Simulation summary

* H₄SnNI₃ (R3): DFT-PBEsol electron effective mass m* 0.32 m0
* α-V2O5 (Pmmn), +1% biaxial strain in the (001) plane: HSE06+BSE binding energy of the lowest Q = 0 exciton 1.186 eV, optical gap (lowest bright exciton) 2.899 eV
* SnGe₃O₄ (Pm): DFT-HSE06 calculated electronic band gap 1.4 eV
* NaZn₂(SO₃)₂(OH)·H₂O (P1̄): r2SCAN+rVV10 shifted to the HSE06 gap zero-frequency electronic refractive index 1.69, optical permittivity ε_opt 2.87, n(589 nm) 1.71, long-wavelength Δn 0.092, birefringence at a wavelength of 589 nm 0.097, Abbe value 52
* intermetallic Mg₈NiZn₂ (C2/m): DFT-r2SCAN shear elastic modulus 28.3 GPa, modulus of elasticity 71.6 GPa, transverse contraction ratio 0.26, mass per unit volume 3.04 g/cm^3, bulk modulus B 50.1 GPa, elastic anisotropy (universal index) 0.76
* ZrO₂ (zirconium oxide) (Pca2₁), ruthenium in an interstitial position: r2SCAN with HSE06 band edges (remark: further charges may be stable) number of unpaired spins in charge state +4 2, number of unpaired spins in charge state +3 1, number of unpaired spins in charge state +2 0.00, number of unpaired spins in charge state 0 0.00, number of unpaired spins in charge state -2 0.00
* Sc₈Te₄Se₃S (R3̄m): DFT-r2SCAN imaginary part of the interband dielectric function at 3 eV 5.0, imaginary part of the interband dielectric function at 5 eV 7.5
* Rb₃YAc₂Se₆ (rubidium yttrium actinium selenide) (C2/m): r2SCAN+rVV10 occupation n_4p per Rb atom 6.0, centroid of the occupied Rb 4p PDOS (E_VBM = 0) -10.10 eV, occupation n_4d per Y atom 1.7, occupation n_6d per Ac atom 1.8, occupation n_5f per Ac atom 0.5, centroid of the occupied Ac 5f PDOS (E_VBM = 0) -1.98 eV